r²SCAN+rVV10 with HSE06 band edges predicts that the Mg_{In} defect in In2ZnSe2S2 (space group P1) (on the 1a site, fractional coordinates 0.5, 0.49, 0.0) (remark: further charges may be stable) has an ε(0/-) − Ev of 0.45 eV and an Ec − ε(0/-) of 1.73 eV.